{"formula": "NiGe2", "sg": "Fm-3m", "case": "(111) surface, slab: large", "xc": "DFT (r2SCAN)", "adsorption energy of H by r2SCAN [eV]": 0.13, "adsorption energy of CO by r2SCAN [eV]": -0.67, "adsorption energy of H less that of CO by r2SCAN [eV]": 0.79}
{"formula": "tetragonal dimanganese boride", "sg": "I4/mcm, no. 140", "case": "(211) facet", "xc": "DFT (r2SCAN)", "adsorption energy of H by r2SCAN [eV]": -0.76}